Simulation summary

With PBE0, we obtain for AuSrF [P4/nmm, #129] an enthalpy of formation of -2.29 eV/atom.
Calculations on Sn3Mn2Mg2Sr2 [I4mm, #107] with r²SCAN yield an enthalpy of formation of -0.43 eV/atom.
Calculations on RbV2O4 [C2/m] with PBE yield an enthalpy of formation of -2.19 eV/atom.
Calculations on Li2CaTeI2 [R3m] with r2SCAN+rVV10 yield an enthalpy of formation of -1.52 eV/atom.
With PBE, we obtain for VMgO2 [R-3m, #166] an enthalpy of formation of -2.04 eV/atom.
With HSE06+D3, we obtain for MgGeTe2 [R-3m, #166] an enthalpy of formation of -0.51 eV/atom.
With r2SCAN+rVV10, we obtain for Bi2Ca2Ba2O [I4/mmm, #139] an enthalpy of formation of -1.81 eV/atom.
Calculations on powellite (MoCaO4) with PBE yield an enthalpy of formation of -2.56 eV/atom. Measurements on it find a formation enthalpy of -1541.4 kJ/mol (single crystal, 298 K).